DFT results

Within r²SCAN, Zr2Co5ZnB2 (P4/mbm) is found to have a Zr 4d orbital occupancy per atom of 3.2, a centroid of the occupied Zr 4d PDOS (EF = 0) of -3.15 eV, a Co 3d orbital occupancy per atom of 7.9, a centroid of the occupied Co 3d PDOS (EF = 0) of -2.35 eV, a Zn 3d orbital occupancy per atom of 9.9 and a centroid of the occupied Zn 3d PDOS (EF = 0) of -7.16 eV.

Sr3Pt4Ga7 (C2/m) was studied in r²SCAN, where its color coordinate L* equals 84, its CIELAB a* equals -1, its color parameter b* equals 6 and its C* (CIELAB color) equals 6.

The point defect V_K in KAg5S3 (P-62c) (2a site (0, 0, 0), most favorable growth conditions for the defect) was studied in r2SCAN with HSE06 band edges, where its formation energy for EF in the middle of the band gap equals 0.50 eV.

Ca2AgAu3 (Cm) was studied in r²SCAN, where its Ag 4d orbital occupancy per atom equals 9.9, its centroid of the occupied Ag 4d PDOS (EF = 0) equals -4.94 eV, its Au 5d orbital occupancy per atom equals 9.8 and its centroid of the occupied Au 5d PDOS (EF = 0) equals -4.56 eV.

FeSn (C2/m) was studied in r²SCAN, where its single-crystal elastic constant C11 equals 141 GPa, its single-crystal elastic constant C12 equals 54.5 GPa, its single-crystal elastic constant C13 equals 58.8 GPa, its single-crystal elastic constant C22 equals 151 GPa, its single-crystal elastic constant C23 equals 39.4 GPa and its single-crystal elastic constant C33 equals 187 GPa.

The (010) surface of CsN3O4 (Pca21) (Cs-terminated, with O, O and N beneath) was studied in r²SCAN, where its out-of-plane displacement of outer cesium atoms (positive away from the slab centre) equals -0.30 Å.

Ba3Sr2Ti5O15 (C2/m) was studied in HSE06, where its atomic volume equals 12.3 Å³/atom.

Within r²SCAN, EuGaTeO6 (P-31c) is found to have an electron DOS mass mde of 11 m_e, an effective conduction band density of states (300 K) of 9.7e+20 per cm³, an E(next same-spin CB) − E(lowest CB) of 0.00 eV, an exchange splitting between the conduction band minima of the two spin channels of 3.34 eV, an effective mass (holes) of 4.6 m_e and a hole density-of-states effective mass of 5.2 m_e.

Within r2SCAN+U+rVV10, C4H16Cl2CuN4O8 (P-1) is found to have a Bader volume averaged over N sites of 12.2 Å³, a Bader volume averaged over H sites of 4.8 Å³, a Bader volume averaged over Cu sites of 10.2 Å³, a Bader volume averaged over C sites of 7.8 Å³, a Bader volume averaged over O sites of 15.8 Å³ and a Bader volume averaged over Cl sites of 5.4 Å³.

Within r²SCAN, L21 ScPd2In is found to have a σ_abs/V for a small spherical nanoparticle in water at λ = 400–700 nm of 24 μm²/μm³ and a σ_abs/V for a small spherical nanoparticle in water at λ = 700–1350 nm of 5.5 μm²/μm³.

Within r2SCAN+SOC, BaZrGeO5 (C2/c) is found to have a bandgap (r2SCAN, SOC included) of 4.21 eV.

CdZn4S2Se3 (R3m) (+2.4% equibiaxial strain in (0001)) was studied in r²SCAN, where its conduction-band effective mass equals 0.14 m_e.